Hg$_3$NCl$_3$ (No. 6) by HSE06 -> mass per unit volume 6.702 g/cm^3, mean NN distance 2.349 angstrom, cell parameter a 6.519 angstrom, lattice parameter b 4.031 angstrom, unit-cell edge length c 6.810 angstrom, angle between the a and c axes of the conventional cell 90.82 deg
barium nickel germanide Ba$_2$Ni$_2$Ge (No. 166) by r2SCAN+rVV10 -> mass per unit volume 5.65 g/cm^3
PrCrO4 (I41/amd) by HSE06 -> mass per unit volume 4.88 g/cm^3, formation energy with respect to competing phases -29 meV per atom
Ta2NiRh (Pmm2), 1 + 1 superlattice by r²SCAN -> mass per unit volume 14.49 g/cm^3, mean NN distance 2.681 angstrom, cell parameter a 2.784 angstrom, lattice parameter b 4.529 angstrom, unit-cell edge length c 4.756 angstrom, mean bond length at the Rh site for 12-fold coordination 2.765 angstrom
iron nitride FeN (No. 136) by r²SCAN -> mass per unit volume 5.01 g/cm^3, formation energy with respect to competing phases 59 meV per atom, crystal binding energy relative to isolated atoms 4.82 eV atom⁻¹
titanium zirconium molybdenum carbide Ti$_2$ZrMoC$_4$ (No. 12) by r²SCAN -> mass per unit volume 6.336 g/cm^3, mean NN distance 2.176 angstrom, cell parameter a 10.36 angstrom, lattice parameter b 3.133 angstrom, unit-cell edge length c 5.428 angstrom, angle between the a and c axes of the conventional cell 100.2 deg
Ca$_2$Zn$_{17}$ intermetallic (No. 166) by r²SCAN -> mass per unit volume 6.59 g/cm^3, formation energy with respect to competing phases 14 meV per atom, crystal binding energy relative to isolated atoms 1.74 eV atom⁻¹, D(E$_F$) 0.31 per eV per atom
HfZr5N3 (Cmmm) by r2SCAN+rVV10 -> mass per unit volume 7.85 g/cm^3, formation energy with respect to competing phases 3 meV per atom, crystal binding energy relative to isolated atoms 7.09 eV atom⁻¹, D(E$_F$) 0.42 per eV per atom
titanium aluminum boride TiAlB$_4$ (No. 191) by r²SCAN -> mass per unit volume 3.84 g/cm^3, formation energy with respect to competing phases 71 meV per atom, crystal binding energy relative to isolated atoms 6.03 eV atom⁻¹, D(E$_F$) 0.28 per eV per atom
Cu$_5$Te$_2$F (No. 1) by r2SCAN+rVV10 -> mass per unit volume 7.19 g/cm^3, formation energy with respect to competing phases 43 meV per atom, crystal binding energy relative to isolated atoms 3.67 eV atom⁻¹, D(E$_F$) 0.23 per eV per atom
ordered In$_{0.25}$Ga$_{0.75}$Se (No. 156) by r2SCAN+rVV10 -> mass per unit volume 5.17 g/cm^3, formation energy with respect to competing phases 15 meV per atom, crystal binding energy relative to isolated atoms 3.47 eV atom⁻¹
Co$_{83}$Ta$_7$Zr$_{10}$ amorphous alloy by r²SCAN (remark: a learned potential made the glass) -> mass density ρ$_m$ 9.420 g/cm^3, E$_{form}$ 0.020 eV atom⁻¹
MnAl$_3$ intermetallic (No. 62), no spin by r²SCAN -> mass per unit volume 3.89 g/cm^3, crystal binding energy relative to isolated atoms 3.58 eV atom⁻¹, D(E$_F$) 0.135 per eV per atom; vs measured: MnAl3 (phase not stated): density = 3.896 g/cm³ (X-ray)
a-As$_{21}$Ge$_{44}$Se$_{35}$ by r2SCAN+rVV10 (remark: a learned potential made the glass) -> dens. 4.81 g/cm^3
Mg$_2$Cu intermetallic (No. 70) by r2SCAN+rVV10 -> mass per unit volume 3.53 g/cm^3, formation energy with respect to competing phases -25 meV per atom, crystal binding energy relative to isolated atoms 2.67 eV atom⁻¹, D(E$_F$) 0.28 per eV per atom
amorphous Ge47Te27Se26 by r2SCAN+rVV10 (remark: a learned potential made the glass) -> dens. 5.12 g/cm^3
alpha-WO$_3$ (No. 129) by r²SCAN -> mass per unit volume 6.90 g/cm^3, formation energy with respect to competing phases 10 meV per atom, crystal binding energy relative to isolated atoms 6.43 eV atom⁻¹; vs measured: WO3 (P21/c): density = 7.16 g/cm³ (specific gravity), cohesive energy = 2439.8 kJ/mol (enthalpy of atomisation at 298.15 K)
AlTa3N6 (C2/m) by r2SCAN+rVV10 -> mass per unit volume 8.95 g/cm^3, formation energy with respect to competing phases 69 meV per atom, crystal binding energy relative to isolated atoms 7.07 eV atom⁻¹
lead telluride Pb$_3$Te$_4$ (No. 166) by rev-vdW-DF2 -> mass per unit volume 7.824 g/cm^3, mean NN distance 3.158 angstrom, cell parameter a 4.474 angstrom, unit-cell edge length c 41.58 angstrom, mean distance d$_{avg}$ of the 6 nearest atoms from the Pb site 3.211 angstrom
LaBiO3 (C2/m) by HSE06 -> mass per unit volume 7.183 g/cm^3, mean NN distance 2.229 angstrom, cell parameter a 12.89 angstrom, lattice parameter b 4.112 angstrom, unit-cell edge length c 7.004 angstrom, angle between the a and c axes of the conventional cell 99.50 deg
Mg$_2$NiAg intermetallic (No. 225) by r²SCAN -> mass per unit volume 5.651 g/cm^3, mean NN distance 2.738 angstrom, cell parameter a 6.324 angstrom, mean distance d$_{avg}$ of the 8 nearest atoms from the Ni site 2.738 angstrom
NiGaSbS4 (P-42m) by r2SCAN+rVV10 -> mass per unit volume 3.82 g/cm^3, formation energy with respect to competing phases 349 meV per atom, crystal binding energy relative to isolated atoms 3.50 eV atom⁻¹, D(E$_F$) 0.33 per eV per atom
Ga$_4$SnSb$_2$Se (No. 121) by r2SCAN+rVV10 -> mass per unit volume 5.44 g/cm^3, formation energy with respect to competing phases 47 meV per atom, crystal binding energy relative to isolated atoms 3.21 eV atom⁻¹
alpha-PbO2-type GeO2 (Pbcn) by r²SCAN -> mass per unit volume 6.346 g/cm^3, mean NN distance 1.866 angstrom, cell parameter a 4.310 angstrom, lattice parameter b 5.326 angstrom, unit-cell edge length c 4.771 angstrom, mean distance d$_{avg}$ of the 6 nearest atoms from the Ge site 1.893 angstrom; vs measured: GeO2 (rutile, P42/mnm): density = 6.2777 g/cm³ (298 K, X-ray density)